Simulation summary

Crystal, Symmetry, Case, Method, Result
PtSe2O5, C2/c, absolute temperature 300 K, r2SCAN+rVV10, lattice thermal conductivity within one 100 nm grain (a) 1.6 W/(m K); lattice thermal conductivity within one 100 nm grain (b) 2.5 W/(m K); lattice thermal conductivity within one 100 nm grain (c) 4.2 W/(m K)
ZrWO4, I41/amd, absolute temperature 300 K, r2SCAN+U, lattice thermal conductivity within one 100 nm grain (a) 10 W/(m K); lattice thermal conductivity within one 100 nm grain (b) 10 W/(m K); lattice thermal conductivity within one 100 nm grain (c) 10 W/(m K)
ZnGaSnSb3, Imm2, absolute temperature 300 K, r2SCAN+rVV10, lattice thermal conductivity within one 100 nm grain (a) 6.5 W/(m K); lattice thermal conductivity within one 100 nm grain (b) 6.3 W/(m K); lattice thermal conductivity within one 100 nm grain (c) 3.5 W/(m K)
ZrS2, R-3m, absolute temperature 300 K, r2SCAN+rVV10, lattice thermal conductivity within one 100 nm grain (a) 8.3 W/(m K); lattice thermal conductivity within one 100 nm grain (b) 8.3 W/(m K); lattice thermal conductivity within one 100 nm grain (c) 1.3 W/(m K)
CrNbO4, C2/m, absolute temperature 600 K, r2SCAN+U, lattice thermal conductivity within one 100 nm grain (a) 5.3 W/(m K); lattice thermal conductivity within one 100 nm grain (b) 9.0 W/(m K); lattice thermal conductivity within one 100 nm grain (c) 5.4 W/(m K)
SrO3, Aea2, absolute temperature 300 K, r2SCAN meta-GGA, lattice thermal conductivity within one 100 nm grain (c) 1.8 W/(m K)
Li4MoO5, P-1, absolute temperature 300 K, r2SCAN meta-GGA, lattice thermal conductivity within one 100 nm grain (a) 2.6 W/(m K); lattice thermal conductivity within one 100 nm grain (b) 2.1 W/(m K); lattice thermal conductivity within one 100 nm grain (c) 2.3 W/(m K)
Gd4Si3S12, R3c, absolute temperature 300 K, r2SCAN meta-GGA, lattice thermal conductivity within one 100 nm grain (a) 0.42 W/(m K); lattice thermal conductivity within one 100 nm grain (b) 0.42 W/(m K); lattice thermal conductivity within one 100 nm grain (c) 0.79 W/(m K)
ordered HfSe0.5S1.5, P-3m1, absolute temperature 300 K, r2SCAN+rVV10, lattice thermal conductivity within one 100 nm grain (a) 6.2 W/(m K); lattice thermal conductivity within one 100 nm grain (b) 6.2 W/(m K); lattice thermal conductivity within one 100 nm grain (c) 1.1 W/(m K)
ordered Ga0.5Al0.5F3, R-3, absolute temperature 300 K, r2SCAN meta-GGA, lattice thermal conductivity within one 100 nm grain (a) 8.2 W/(m K); lattice thermal conductivity within one 100 nm grain (b) 8.2 W/(m K); lattice thermal conductivity within one 100 nm grain (c) 11 W/(m K)
Cd2Si2As3P, C2, absolute temperature 300 K, r2SCAN meta-GGA, lattice thermal conductivity within one 100 nm grain (a) 2.6 W/(m K); lattice thermal conductivity within one 100 nm grain (b) 3.0 W/(m K); lattice thermal conductivity within one 100 nm grain (c) 3.0 W/(m K)
PrBr3, P63/m, absolute temperature 600 K, r2SCAN+rVV10, lattice thermal conductivity within one 100 nm grain (a) 0.69 W/(m K); lattice thermal conductivity within one 100 nm grain (b) 0.69 W/(m K); lattice thermal conductivity within one 100 nm grain (c) 1.4 W/(m K)